DFT results

r2SCAN + SOC predicts that anticotunnite dimagnesium silicide (remark: The undoped crystal's own electrons and holes change the coefficient by 10 μV/K or more up to 10²¹ per cm³ at 300 K, up to 10²¹ at 600 K and up to 10²¹ at 900 K, and the second set's often at heavier doping and lower temperature too. Those values hang on the overlap, and on giving electrons and holes the same relaxation time. r2SCAN can close a real gap) has an a-axis Seebeck coefficient αa (undoped, T = 300 K) of -3 uV/K, an a-axis Seebeck coefficient αa (undoped, T = 600 K) of -6 uV/K, an a-axis Seebeck coefficient αa (undoped, T = 900 K) of -7 uV/K, a thermopower S (undoped, b direction, 300 K) of 20 uV/K, a thermopower S (undoped, b direction, 600 K) of 33 uV/K and a thermopower S (undoped, b direction, 900 K) of 38 uV/K.
r2SCAN with HSE06's shift predicts that amorphous As22Ga13Ag9Se56 (remark: a learned potential made the glass; this method failed a lab check: Tauc gap, between like materials) has a calculated optical band gap Eg from the Tauc plot of 1.45 eV.
r2SCAN gives monoclinic Pb5S2I6 [C2/m, #12] a crystal cohesive energy of 2.85 eV atom⁻¹.
r2SCAN predicts that orthorhombic GaTi2V2S8 [Imm2, #44] has an average volume of gallium atoms by Bader partitioning of 12.9 Å^3, an average volume of titanium atoms by Bader partitioning of 9.0 Å^3, an average volume of vanadium atoms by Bader partitioning of 9.7 Å^3 and an average volume of sulfur atoms by Bader partitioning of 24.3 Å^3.
r2SCAN+rVV10 with HSE06 band edges gives Li on Zn's site in CuZn2AlTe4 [I-42m] (in the growth that favours it most) a formation energy at the VBM for charge state 0 of 0.81 eV and a formation energy at the VBM for charge state -1 of 0.87 eV.
r2SCAN predicts that La5Y2In [Fmm2] has a rigidity modulus of 18.4 GPa, a modulus of elasticity of 46.7 GPa, a Poisson's ratio of 0.27, a ρ_calc of 6.08 g/cm3, a modulus of hydrostatic compression of 34.3 GPa and a Ranganathan–Ostoja-Starzewski anisotropy index of 0.01.
PBEsol+SOC gives rhombohedral Sr2Pd3Ge [R-3m, #166] an electronic density of states near the Fermi level (within about 0.2 eV) of 0.467 states/eV per atom.
r2SCAN gives orthorhombic Ag2MgScF7 [Imm2, #44] a magnitude of CQ(Sc) of 11.8 MHz and a highest-frequency Sc NQR line of 2.43 MHz.
PBEsol gives tetragonal CaNiGeSi2 [I4mm, #107] a formation energy per atom of -0.54 eV atom⁻¹.
r2SCAN+rVV10 predicts that monoclinic GdBiBr6 [C2, #5] has a nearest-neighbour Gd–Br distance of 2.83 Å and a nearest-neighbour Bi–Br distance of 2.87 Å.
r2SCAN+rVV10 predicts that Ti(0001) on NaF(001) (rock salt structure) (remark: this method failed a lab check: a work of adhesion's change between two substrates) has an interfacial work of separation of 0.71 J/m2, a min(W_sep, 2γ_metal) of 0.71 J/m2 and a wetting angle of 135 °.
OFR2 gives Hg3ZnS2Te2 [P3m1] (+2.4% biaxial strain in the (0001) plane) a calculated band gap Eg of 0.00 eV.
PBEsol gives orthorhombic Sc2TiN [Immm, #71] a formation energy per atom of -1.02 eV atom⁻¹.
HSE06 gives triclinic C20H22N2NiO10S2 [P-1, #2] a calculated band gap Eg of 3.46 eV.
HSE06 predicts that a (110) slab of cubic Ca3AsN (terminated by a half layer of Ca over CaAsN, from the bulk band edges) (remark: The ionisation energy lies outside the usual range, so it may be wrong) has a surface EA of 0.41 eV.
r2SCAN gives NaEuAsS4 [Ama2] an rms displacement of Na along the a axis at 298 K of 0.334 Å, a root-mean-square displacement of sodium atoms along b at 298 K of 0.165 Å, a 298 K rms displacement ⟨u_c²⟩^(1/2) of sodium atoms of 0.122 Å, an rms displacement of Eu along the a axis at 298 K of 0.113 Å, a root-mean-square displacement of europium atoms along b at 298 K of 0.122 Å and a 298 K rms displacement ⟨u_c²⟩^(1/2) of europium atoms of 0.142 Å.
r2SCAN predicts that Sc6C2O3N [C2/m] has a σ_abs/V for a small spherical nanoparticle in water at λ = 400–700 nm of 10 μm²/μm³ and a σ_abs/V for a small spherical nanoparticle in water at λ = 700–1350 nm of 19 μm²/μm³.
r2SCAN with HSE06 band edges gives Rh2Si on InP(001) (remark: this method failed a lab check: a barrier's change between two contacts on one III–V crystal; this method failed a lab check: a barrier's change between two nitrides or other such compounds on Si or Ge) a Schottky barrier Φn of 0.44 eV and a Schottky barrier Φp of 0.90 eV.
r2SCAN gives tetragonal ZrVPt6 [P4/mmm, #123] a rigidity modulus of 107 GPa, a modulus of elasticity of 280 GPa, a Poisson's ratio of 0.31, a ρ_calc of 17.5 g/cm3, a modulus of hydrostatic compression of 243 GPa and a Ranganathan–Ostoja-Starzewski anisotropy index of 0.36.
r2SCAN gives monoclinic calcium metaborate dihydrate [C2/c, #15] an average frequency weighted by the Ca partial VDOS of 199 1/cm, an average frequency weighted by the H partial VDOS of 1727 1/cm, an average frequency weighted by the B partial VDOS of 854 1/cm and an average frequency weighted by the O partial VDOS of 518 1/cm.
PBEsol + SOC predicts that Sc2HfAl9 [P4/mmm] has an energy below which phonons contribute half of the electrical resistivity at 77 K of 20 meV.
r2SCAN predicts that monoclinic calcium wolframate [P2/c, #13] (at 600 K) has a percentage ratio of third-order to harmonic forces under classical thermal sampling of 20, a Γ_4ph as a percentage of Γ_total for heat-carrying phonons of 21 and a Wigner coherence term as a percentage of total κL of 29.
r2SCAN with HSE06 band edges gives oxygen-site fluorine in tetragonal aluminum orthotantalate [I41md, #109] (site 8b at 0 0.2 0.25) (remark: further charges may be stable) an unpaired electron count at charge +1 of 0.00 and an unpaired electron count at charge 0 of 1.
r2SCAN predicts that Pb2SnZnSe4 [Pm] has a softest optical mode frequency at q = 0 (negative if unstable) of 16.48 1/cm, an ε∞ (isotropic average) of 8.309 and a static refractive index n(0) averaged over directions of 2.882.
r2SCAN gives tetragonal Fe4Pt5Al [P4/mmm, #123] (remark: metallic, and in good metals electrons carry most of the heat) a Pugh's ductility index (B/G) of 2.32, a speed of longitudinal sound waves of 4.81 km s⁻¹, a vt of 2.52 km s⁻¹, a mean sound speed of 2.81 km s⁻¹, a Debye temperature TD of 348 K and an amorphous limit of the lattice thermal conductivity of 0.94 W m-1 K-1.
r2SCAN gives monoclinic PtCu5 [P2/m, #10] a formation energy per atom of -0.08 eV atom⁻¹.
r2SCAN+rVV10 predicts that a-B69N31 (2.935 g/cm3) (remark: a learned potential made the glass; this method failed its lab check; its conductivities tend to be low) has an Allen–Feldman thermal conductivity κAF at T = 100 K of 0.483 W m-1 K-1, an Allen–Feldman thermal conductivity κAF at T = 150 K of 0.938 W m-1 K-1, an Allen–Feldman thermal conductivity κAF at T = 200 K of 1.40 W m-1 K-1, an Allen–Feldman thermal conductivity κAF at T = 250 K of 1.80 W m-1 K-1, an Allen–Feldman thermal conductivity κAF at T = 400 K of 2.61 W m-1 K-1 and an Allen–Feldman thermal conductivity κAF at T = 500 K of 2.91 W m-1 K-1.
r2SCAN+rVV10 predicts that LiH4IO6·H2O [P-1] has an energy separation between the two highest valence bands of 0.08 eV.
r2SCAN+rVV10 predicts that Sr2NI [R-3m] has a rigidity modulus of 29.9 GPa, a modulus of elasticity of 74.4 GPa, a Poisson's ratio of 0.24, a ρ_calc of 4.94 g/cm3, a modulus of hydrostatic compression of 48.4 GPa and a Ranganathan–Ostoja-Starzewski anisotropy index of 0.24.
HSE06 predicts that orthorhombic KNaSnS3 [Cmcm, #63] has a calculated direct gap Eg^dir of 1.97 eV, a calculated electronic band gap Eg with SOC included of 1.92 eV and a calculated minimum direct band gap with spin-orbit coupling of 1.97 eV.
r2SCAN shifted to the HSE06 gap gives rhombohedral Na4Er3BiS8 [R-3m, #166] an index of refraction at 589 nm for light polarized perpendicular to the c-axis of 2.55 and a refractive index nc at 589 nm of 2.36.
HSE06 gives monoclinic K3UO4 [P2/c, #13] a max abs(m) in U atomic spheres of 0.86 Bohr magnetons.